DFT results

| compound | symmetry | case | theory | Sommerfeld coefficient γ [mJ/(mol K²)] |
|---|---|---|---|---|
| Nb2Mn2FeAl | No. 63 | - | PBEsol+DMFT | 65.88 |
| TaNbWSi6 | No. 3 | - | PBEsol+DMFT | 6.228 |
| CuBeSe2 | No. 122 | +1% [110] uniaxial strain | PBEsol+DMFT | 7.296 |
| Ru2AuAl3 | No. 123 | - | PBEsol+DMFT | 3.390 |
| Co2S | No. 63 | P = 4 GPa | PBEsol+DMFT | 7.686 |
| LaScPd2InGa | No. 10 | - | PBEsol+DMFT | 9.954 |
| Ti4GaC2O | No. 187 | - | PBEsol+DMFT | 8.552 |
| ZrV2S | No. 63 | using the ZrTi2S cell parameters | PBEsol+DMFT | 6.508 |
| NiCu3Ga2 | P-3m1 | - | PBEsol+DMFT | 11.052 |
| Co5Si | No. 38 | - | PBEsol+DMFT | 57.924 |
| Ca2CuO3 | No. 71 | P = 15 GPa | PBEsol+DMFT | 4.464 |
| LaFe2PN(100) surface | No. 63 | 3.7 Å thick layer | PBEsol+DMFT | 22.495 |
| Ir2Co8NiPt | C2 | - | PBEsol+DMFT | 130.3 |
| VO2 | No. 42 | using the TaO2 cell parameters | PBEsol+DMFT | 23.373 |
| Ni2Ga2Pb | No. 164 | - | PBEsol+DMFT | 3.665 |
| Ba2NiBiO6 | I4/mmm | - | PBEsol+DMFT | 4.09 |